First-principles data

HSE predicts that tetragonal Cs2InCl5 in I4mm has a cell volume V of 608.0 Å³, a number of formula units Z of 2 and a volume per atom of 38.00 Å³.